Simulation summary

When Ba on Cs's site in Cs3LiTi7O16 (P1) (site 1a at 0.69 0.32 1.02) is calculated with r²SCAN with HSE06 band edges (remark: further charges may be stable), the donor level (+/0) above Ev is 3.85 eV and the donor level (+/0) below Ec is 0.71 eV.
We ran PBE0 on Sc_{Zr}–Ti_{Zr} in baddeleyite (ZrO2) and found that its acceptor level (0/-) above Ev is 0.95 eV and its double acceptor level (-/2-) above Ev is 4.35 eV.
When a Se_{i} center in SrCaSe2 (P4/nmm) is calculated with r²SCAN+rVV10 with HSE06 band edges, the donor level (+/0) above Ev is 0.34 eV and the donor level (+/0) below Ec is 2.65 eV.
When a Se_{i} center in CdZnSe2 (P3m1) is calculated with HSE, the double donor level (2+/+) above Ev is 0.08 eV, the double donor level (2+/+) below Ec is 1.68 eV, the donor level (+/0) above Ev is 0.19 eV and the donor level (+/0) below Ec is 1.57 eV.
When N_{O}–N_{O} in hexagonal La2O3 is calculated with HSE (remark: the host may rearrange around N_O–N_O(+8); N_O–N_O(+8) may not be converged; N_O–N_O(+4) may not be converged; a level of N_O–N_O may be missing), the transition level (8+/4+) above Ev is 0.52 eV and the transition level (8+/4+) below Ec is 4.78 eV.
We ran HSE on a V_{Hf} center in Y2Hf2O5Se2 (I4/mmm) and found that its transition level (3-/4-) above Ev is 0.61 eV and its transition level (3-/4-) below Ec is 2.49 eV.
We ran r²SCAN with HSE06 band edges on a V_{Hg} center in MgHgO2 (R-3m) and found that its double donor level (2+/+) above Ev is 0.35 eV, its double donor level (2+/+) below Ec is 2.87 eV, its donor level (+/0) above Ev is 1.81 eV, its donor level (+/0) below Ec is 1.41 eV, its acceptor level (0/-) above Ev is 2.42 eV and its acceptor level (0/-) below Ec is 0.79 eV.
We ran HSE on a P_{i} center in CuPt-ordered Ga2AsP and found that its donor level (+/0) above Ev is 0.78 eV, its donor level (+/0) below Ec is 1.07 eV, its acceptor level (0/-) above Ev is 1.09 eV and its acceptor level (0/-) below Ec is 0.77 eV.
When a Mg_{Cu} center in Cu2Ga2TeS3 (C2) is calculated with HSE (remark: further charges may be stable), the transition level (+/-) above Ev is 1.66 eV and the transition level (+/-) below Ec is 0.11 eV.
We ran r²SCAN with HSE06 band edges on interstitial Ru in B-Ta2O5 (C2/c) (remark: further charges may be stable) and found that its transition level (4+/3+) above Ev is 1.85 eV, its transition level (4+/3+) below Ec is 2.84 eV, its triple donor level (3+/2+) above Ev is 2.15 eV, its triple donor level (3+/2+) below Ec is 2.54 eV, its double donor level (2+/+) above Ev is 3.91 eV and its double donor level (2+/+) below Ec is 0.78 eV.
When a H_{i} center in titanite (CaTiSiO5) (C2/c) is calculated with HSE (remark: further charges may be stable), the donor level (+/0) above Ev is 4.18 eV and the donor level (+/0) below Ec is 0.51 eV.
We ran HSE on a Si_{i} center in breyite (CaSiO3) (P-1) and found that its double acceptor level (-/2-) above Ev is 5.05 eV and its double acceptor level (-/2-) below Ec is 1.56 eV.